Simulation summary

[r2SCAN, with the LDA for the positron] dilithium oxide (Fm3̄m): bulk positron lifetime = 151 ps
[HSE06+SOC] zinc antimonide ZnSb₂ (P2₁/c): S (undoped, τ ∝ 1/DOS, 600 K) = -140 uV/K, S (undoped, τ ∝ 1/DOS, 900 K) = 53 uV/K
[r2SCAN+U] BaLaMn2O5 (P4/mmm): calculated E_gap = 0.00 eV
[DFT (r2SCAN)] intermetallic LaYSc₂ (Cmmm): n(Sc 3d) per atom summed over filled states = 1.7, scandium 3d band centre (filled states only, Fermi level at zero) = -0.71 eV
[r2SCAN with HSE06 band edges] scheelite-type yttrium vanadate, molybdenum incorporated on the vanadium sublattice (Mo_V) (remark: further charges may be stable): spectral width of the emission at T = 300 K (h⁺ capture, initial q = 0) = 0.60 eV
[hybrid DFT (HSE06)] La5Pt2O12 (C2/m): ion-clamped dielectric constant = 7.83, index of refraction (n) = 2.80, optical birefringence = 1.519, normal-incidence reflectivity from ε_∞ = 0.224, electronic polarizability = 48.7 Å³ per formula unit
[hybrid DFT (HSE06)] intermetallic La₂Ir(101̄0) slab (P3̄m1), 10.9 Å thick layer: workfunction = 2.59 eV
[Meep, on r2SCAN] Ni2ZnAl (Fm-3m), gap: HSE06, wavelength: 292, period: 80, width: 24, height: 120: wire grid polarizer contrast ratio at 292 nm = 33.6 dB, WGP transmittance at 292 nm = 64 %
[DFT (r2SCAN)] Ti10FeSb5 (I422): closest Fe–Sb contact distance = 2.62 angstrom, NN Ti–Ti separation = 2.62 angstrom, closest Ti–Fe contact distance = 2.73 angstrom, closest Ti–Sb contact distance = 2.75 angstrom
[r2SCAN+rVV10] Sn₂Sb₂STe₄ (P3̄m1), germanium incorporated on the antimony sublattice (Ge_Sb), 1-in-8 replacement: a = 4.253 angstrom, unit cell dimension c = 17.28 angstrom, doped-site bond distance d_avg, averaged over the 6 nearest neighbours = 3.036 angstrom, relative variation of the volume per atom = -1.771 %
[DFT (r2SCAN)] intermetallic TaRuCoGa (F4̄3m), biaxially strained by -1% in the (111) plane: volume per atom = 13.7 A^3/atom
[DFT (r2SCAN)] Y6PtAs2S3 (C2/m): volume per atom = 23.0 A^3/atom
[DFT (r2SCAN)] intermetallic PdCu₂Zn (I4̄m2): abs(C_Q) for Zn = 4.88 MHz, highest nuclear quadrupole resonance frequency of zinc = 1.46 MHz
[DFT (r2SCAN)] intermetallic CoGaSn (F4̄3m): volume per atom = 16.9 A^3/atom
[r2SCAN+rVV10] FeZr6Cl14 (Cmce): calculated E_gap = 1.68 eV
[derived from HSE06, and from the study of a defect (r2SCAN, against HSE06's band edges)] CuZnAl₂Si₃BN₈ (Pc), iron incorporated on the aluminum sublattice (Fe_Al): depth of the Fe acceptor level from the nearest band edge = 1.92 eV
[HISS] B6P2AsSb3 (P3m1), -2.4% biaxial strain in the (10-10) plane, other dimensions held: calculated minimum vertical band gap = 1.432 eV, strain energy per atom = 21.22 meV/atom, half-trace of the in-plane stress tensor (compression negative) = -10.20 GPa
[r2SCAN+U] Fe5O8 (C2/m): root mean square displacement (RMSD) of Fe along the crystallographic a axis at 298 K = 0.079 angstrom, Fe rms displacement from equilibrium along b, ⟨u_b²⟩^(1/2), at 298 K = 0.072 angstrom, 298 K rms displacement ⟨u_c²⟩^(1/2) of iron atoms = 0.072 angstrom, root mean square displacement (RMSD) of O along the crystallographic a axis at 298 K = 0.083 angstrom, O rms displacement from equilibrium along b, ⟨u_b²⟩^(1/2), at 298 K = 0.080 angstrom, 298 K rms displacement ⟨u_c²⟩^(1/2) of oxygen atoms = 0.080 angstrom
[PBEsol+SOC] plutonium iridium rhodium boride Pu₂Ir₃Rh₃B₄ (P6/mmm), periodic 1/1 multilayer (remark: doubtful: differences from other cells or methods may come from unequal k-meshes, smearings or other settings): magnetization M = 0.80 μB per atom
[r2SCAN+rVV10] Rb₂RuI₂Cl₄ (C2/m): m_e* (DOS) = 2.3 m₀, effective density of states in the conduction band at 300 K = 8.6e+19 cm⁻³, ΔE to next CB (same spin) = 0.09 eV, valence-band hole effective mass = 5.8 m₀, valence-band density-of-states effective mass = 6.7 m₀, effective valence band density of states (300 K) = 4.3e+20 cm⁻³
[DFT (r2SCAN)] VCrGeC (P-3m1): mass per unit volume = 6.55 g/cc, energy above the convex hull of competing phases = 18 meV/atom, cohesive energy of the solid = 5.21 eV/atom, density of states at the Fermi energy = 0.51 per eV per atom
[r2SCAN+rVV10] intermetallic LaRuAl (C2/m) (remark: doubtful: it includes the strain energy of another functional's geometry): formation energy = -0.47 eV/atom
[PET-OMat-S (machine-learned potential)] Mn₂IrCo₂PtAl₂ (P4̄m2), ruthenium incorporated on the iridium sublattice (Ru_Ir), 1-in-4 replacement: substitution energy E_sub = 0.62 eV
[PET-OMAD-S (machine-learned potential)] intermetallic ZrRhPdCu (Pmmm): minimum optical phonon frequency ω_min at the Γ point (imaginary modes negative) = 141.2 cm^-1
[HSE06+BSE] potassium lithium gallium fluoride K₂LiGaF₆ (Fm3̄m): binding energy of the lowest Q = 0 exciton = 2.458 eV, first bright exciton energy E_X = 7.122 eV, refractive index n at 589 nm with electron-hole interaction = 1.499
[DFT (r2SCAN)] La7YO12 (Pm): calculated minimum vertical band gap = 3.127 eV
[hybrid DFT (HSE06)] sodium gallium chromium sulfide NaGaCr₄S₈ (F4̄3m): calculated direct band gap = 2.21 eV
[r2SCAN with HSE06 band edges] gallium tin oxide Ga₄SnO₇ (Pmn2₁), gallium on the tin site (Ga_Sn): zero-phonon transition energy for hole capture by the q = -1 defect = 2.51 eV, structural relaxation energy after a defect of charge -1 captures a hole = 1.27 eV, average phonon energy ⟨ħω⟩ for hole trapping at a defect of charge -1 = 44 meV, lower bound on the Huang–Rhys factor S for hole capture in charge state -1 = 28.5, classical energy barrier for hole capture by multiphonon emission at charge -1 = 0.30 eV, vertical emission energy for radiative hole capture by the -1 state = 1.24 eV
[hybrid DFT (HSE06)] CuZrVS4 (Imma): calculated direct band gap = 0.31 eV
[r2SCAN+rVV10] bcc Ta(100)/orthorhombic ScGe(111): work per unit area to separate the interface into two free surfaces = 2.89 J/m2, shortest film–substrate distance = 2.50 angstrom, work function difference (Ta minus ScGe) = -0.21 eV
[r2SCAN+rVV10] sodium lithium silver iodide Na₂LiAgI₄ (Pmn2₁): ΔE_hull = 71 meV/atom, cohesive energy of the solid = 2.68 eV/atom, mass per unit volume = 3.66 g/cc, spin-orbit-corrected formation energy per atom = -1.059 eV/atom
[DFT (r2SCAN)] MgPd3Au2 (Cmmm): 11 component of the elastic stiffness tensor in Voigt notation = 191 GPa, 12 component of the elastic stiffness tensor in Voigt notation = 108 GPa, 13 component of the elastic stiffness tensor in Voigt notation = 144 GPa, 22 component of the elastic stiffness tensor in Voigt notation = 189 GPa, 23 component of the elastic stiffness tensor in Voigt notation = 138 GPa, 33 component of the elastic stiffness tensor in Voigt notation = 182 GPa